Simulation summary

TASK predicts that monoclinic Al5Ga3P4As4 (Cm, #8) has a computed band gap of 1.00 eV. r2SCAN + spin-orbit coupling gives tetragonal BaPdF4 (I4/mcm, #140) (remark: The undoped crystal's own electrons and holes change the coefficient by 10 μV/K or more up to 10¹⁸ per cm³ at 900 K, and the second set's often at heavier doping and lower temperature too. Those values hang on the gap, and on giving electrons and holes the same relaxation time. r2SCAN usually makes a gap too narrow. HSE06 gives these bands a gap of 3.75 eV; The holes are so heavy that they may hop rather than move in bands, which the calculation assumes) a 900 K intrinsic carrier concentration of 2.2e+16 cm⁻³. r2SCAN+rVV10 shifted to the HSE06 gap gives orthorhombic Bi2Se2S (Pnma, #62) a computed absorption onset energy minus bandgap of 0.23 eV, a direct absorption onset at α = 10 μm⁻¹ of 2.08 eV, a direct contribution to the absorption coefficient at 589 nm of 12 per μm and an ideal solar cell efficiency η (thickness L = 0.5 μm, direct absorption) of 26.1 %. r2SCAN predicts that hexagonal CaCu3Al2 (P6/mmm, #191) has an interband part of Im ε(ω) at a photon energy of 0.5 eV of 83, an interband part of Im ε(ω) at a photon energy of 0.75 eV of 46, an interband part of Im ε(ω) at a photon energy of 1 eV of 29, an interband part of Im ε(ω) at a photon energy of 1.25 eV of 13, an interband part of Im ε(ω) at a photon energy of 1.5 eV of 8.1 and an interband part of Im ε(ω) at a photon energy of 2 eV of 10. r2SCAN+rVV10 predicts that hexagonal Ba2Mg2Sb2O (P6_3/mmc, #194) has an energy above hull (E_hull) of 78 meV atom⁻¹, a cohesive energy per atom of 3.98 eV/atom, a theoretical density of 4.89 g/cm³ and a spin-orbit-corrected formation energy per atom of -1.618 eV/atom. r2SCAN gives rhombohedral Ba3Er4O9 (R32, #155) an E_form of -3.53 eV/atom. r2SCAN gives hexagonal Pr3Lu3CrSbTe (P-62m, #189) a bulk modulus B_0 of 55 GPa. r2SCAN predicts that Pt2Ge (I4/mmm) has a plasma frequency of 7.2 eV, an rms Fermi velocity of 1.12 ×10⁶ m/s, an ω_log of 9.0 meV, a λ-weighted rms phonon frequency √⟨ω²⟩ of 13 meV, a λ⟨(ħω)²⟩ of 48 meV² and a λ-weighted median phonon energy of 8.4 meV.